Simulation summary

We ran DFT-PBE on CaB2O4 (Ama2) and found that its density ρ is 2.88 g/cm3, its energy above the lowest-energy combination of other phases is 54 meV per atom and its cohesion energy is 6.51 eV/atom. As measured, CaB2O4 (calciborite, Pccn) has a density of 2.87 g/cm³ (single crystal, X-ray density, X-ray diffraction).

We ran r2SCAN+rVV10 on GaCu3Te2I2 (P-4m2) and found that its formation energy is -0.24 eV/atom.